SbGaSe2Te [C2/m], two-dimensional (2D) nanosheet, 2-layer; PBE+D3(BJ); cleavage energy 0.16 J/m²
NaSbBr3F [P-1]; DD-r2SCANH with spin-orbit coupling; calculated band gap 4.71 eV